We ran r2SCAN on LaMgON (Pmc2_1, no. 26) and found that its theoretical electronic band gap Eg in the nonpolar reference state is 0.97 eV.

We ran r2SCAN on BiMg2ScO6 (R3) and found that its theoretical electronic band gap Eg in the nonpolar reference state is 2.49 eV.

We ran r2SCAN on Ba2TiOF6 (Cc) and found that its theoretical electronic band gap Eg in the nonpolar reference state is 3.62 eV.